First-principles data

Q: What does r2SCAN+D4 give for Au₃F₈ (space group P2₁/c, monoclinic) (remark: the magnetic order is undecided)?
A: The maximum local magnetic moment is 0.57 μ_B, the magnetization is 0.07 T and the magnetic energy difference ΔE = E_other − EFM (lowest-energy other order) is 0.0 meV per magnetic atom.